First-principles data

Formula & Space group & Method & Result \\
\hline
YNi2RuGa4 & R-3m & r²SCAN & energy above hull (E_hull) 77 meV atom⁻¹; crystal binding energy relative to isolated atoms 4.37 eV/atom; density of states at the Fermi level 0.42 per eV per atom; bare Sommerfeld coefficient 7.92 mJ/(mol K²); density ρ 7.80 g/cm3 \\
Ag3BiF8 & P2 & r²SCAN & energy above hull (E_hull) 123 meV atom⁻¹; crystal binding energy relative to isolated atoms 3.10 eV/atom; density of states at the Fermi level 0.06 per eV per atom; bare Sommerfeld coefficient 1.6 mJ/(mol K²); density ρ 5.11 g/cm3; formation energy per atom including spin-orbit coupling -1.564 eV/atom \\
AuSnNb2S4 & P-3m1 & r²SCAN & energy above hull (E_hull) 25 meV atom⁻¹; crystal binding energy relative to isolated atoms 4.89 eV/atom; density of states at the Fermi level 0.22 per eV per atom; bare Sommerfeld coefficient 4.16 mJ/(mol K²); density ρ 6.54 g/cm3; formation energy per atom including spin-orbit coupling -0.965 eV/atom \\
LaZn & Pmma & r²SCAN & energy above hull (E_hull) 0.0 meV atom⁻¹; crystal binding energy relative to isolated atoms 3.03 eV/atom; density of states at the Fermi level 0.99 per eV per atom; bare Sommerfeld coefficient 4.68 mJ/(mol K²); density ρ 6.52 g/cm3 \\
Sr2Mg4Ga3Al & P-4m2 & r²SCAN & energy above hull (E_hull) 84 meV atom⁻¹; crystal binding energy relative to isolated atoms 2.51 eV/atom; density of states at the Fermi level 0.48 per eV per atom; bare Sommerfeld coefficient 11.4 mJ/(mol K²); density ρ 3.45 g/cm3 \\
Ba3Zr2O6 & I4/mmm & r²SCAN & energy above hull (E_hull) 102 meV atom⁻¹; crystal binding energy relative to isolated atoms 6.31 eV/atom; density of states at the Fermi level 0.10 per eV per atom; bare Sommerfeld coefficient 2.6 mJ/(mol K²); density ρ 5.96 g/cm3 \\
MoZn7 & Fm-3m & r²SCAN & energy above hull (E_hull) 23 meV atom⁻¹; crystal binding energy relative to isolated atoms 2.01 eV/atom; density of states at the Fermi level 0.27 per eV per atom; bare Sommerfeld coefficient 5.20 mJ/(mol K²); density ρ 8.05 g/cm3 \\
Li2ZnSi & P63/mmc & r²SCAN & energy above hull (E_hull) 0.0 meV atom⁻¹; crystal binding energy relative to isolated atoms 2.64 eV/atom; density of states at the Fermi level 0.09 per eV per atom; bare Sommerfeld coefficient 0.84 mJ/(mol K²); density ρ 2.85 g/cm3 \\